Simulation summary

r2SCAN gives Bi1 Mn1 O6 Sn1 [P4_2nm] an energy above the hull (EAH) of 126 meV/atom, a cohesive energy (E_coh) of 4.43 eV per atom, a volumetric mass density of 7.37 g/cm^3 and a formation energy E_f calculated with spin–orbit coupling (SOC) of -1.501 eV per atom.
r2SCAN gives Ag1 K1 N2 O6 [P2_1/c] an energy above the hull (EAH) of 0.0 meV/atom, a cohesive energy (E_coh) of 3.72 eV per atom and a volumetric mass density of 3.28 g/cm^3. In experiments on Ag1 K1 N2 O6 (phase not stated), the density is 3.219 g/cm³ (monoclinic).
r2SCAN gives Na4Pa3TaN8 [R-3m] an energy above the hull (EAH) of 44 meV/atom, a cohesive energy (E_coh) of 5.67 eV per atom, a volumetric mass density of 7.67 g/cm^3 and a formation energy E_f calculated with spin–orbit coupling (SOC) of -1.329 eV per atom.
r2SCAN+rVV10 gives Hf1 Se3 Sn1 [P2_1/m] an energy above the hull (EAH) of 81 meV/atom, a cohesive energy (E_coh) of 4.69 eV per atom, a volumetric mass density of 6.61 g/cm^3 and a formation energy E_f calculated with spin–orbit coupling (SOC) of -1.032 eV per atom.
r2SCAN+rVV10 gives ordered W0.5Mo0.5TeSe [P-3m1] an energy above the hull (EAH) of 35 meV/atom, a cohesive energy (E_coh) of 4.56 eV per atom, a volumetric mass density of 8.33 g/cm^3 and a formation energy E_f calculated with spin–orbit coupling (SOC) of -0.409 eV per atom.
r2SCAN predicts that Al4SnS7 [Pc] has an energy above the hull (EAH) of 0.0 meV/atom, a cohesive energy (E_coh) of 4.33 eV per atom, a volumetric mass density of 2.68 g/cm^3 and a formation energy E_f calculated with spin–orbit coupling (SOC) of -1.133 eV per atom.
r2SCAN+U+rVV10 gives Br6 Fe1 Ru1 [Cm] an energy above the hull (EAH) of 18 meV/atom and a volumetric mass density of 4.81 g/cm^3.
r2SCAN gives Ba1 F6 K1 La1 [P-6] an energy above the hull (EAH) of 0.0 meV/atom, a cohesive energy (E_coh) of 5.43 eV per atom and a volumetric mass density of 4.85 g/cm^3.